Simulation summary

yttrium hypocarbide in #164 / r2SCAN+rVV10 / electrons per atom (filled shells, Y 4d) 1.8 / electrons per atom (filled shells, C 2p) 3.4 / band centre from the Fermi level (filled shells, C 2p) -1.82 eV